Calculated properties

1. ZrTiSe₂S₄ [Pm]: r2SCAN+rVV10 heat of formation -1.22 eV per atom
2. Bi₂O₂Te [I4/mmm]: r2SCAN electronic contribution to the dielectric constant from r2SCAN 13.31
3. ScZn₂ [I4₁/amd], (001)-oriented surface, 11.8-Å-thick slab: LDA calculated VBM–CBM gap 0.00 eV
4. LaTh2 [I4/mmm]: r2SCAN logarithmic average phonon frequency ω_log in r2SCAN 7.1 meV, clean-limit London penetration depth (r2SCAN) 55 nm, clean-limit coherence length (r2SCAN) 23 nm, relative width of the superconducting gap distribution on the Fermi surface (r2SCAN functional) 28 %, λ⟨ω²⟩ (r2SCAN) 94 meV²
5. rock-salt PbTe: PBEsol length of lattice vector a 6.435 Å, ρ 8.346 g/cm³, mean NN distance 3.217 Å, mean nearest-neighbour (NN) distance of lead for a coordination number of 6 3.217 Å; vs observed: a = 6.46 Å (cubic, 298 K), density = 8.16 g/cm³ (300 K)
6. CdZn2O3 [Cm], -1% uniaxial strain along [010]: PET-OMat-S (machine-learned potential) volume per atom 13.8 A^3/atom
7. MoBe₃ [R3̄m]: r2SCAN bulk elastic modulus 184 GPa
8. TiOs₂ [P6₃/mmc], in the unit cell of ZrOs₂: LDA average DOS within approximately ±0.4 eV of the Fermi level 1.123 states/eV per atom
9. ordered In₀.₅Ga₀.₅Se, nanosheet: PBEsol (remark: doubtful) ionization energy 5.97 eV
10. LiBaBi [P6₃/mmc]: PBEsol directionally averaged hole effective mass (harmonic mean) 0.112 m_e, polycrystalline shear modulus in the Voigt-Reuss-Hill approximation 23.01 GPa, isotropic Young's modulus in the Voigt–Reuss–Hill (VRH) scheme 54.90 GPa, elastic stiffness constant C11 66.70 GPa, elastic stiffness constant C12 12.06 GPa
11. ZnTe–CdTe alloy (10% CdTe) doped with Li to 10^20.7 cm⁻³ and grown at 1000 °C at anion share 1: VASP (PBEsol) acceptor transition level relative to the VBM 0.0452 eV
12. gamma-MoC [P-6m2], at 10 GPa: r2SCAN volume per atom 10.1 A^3/atom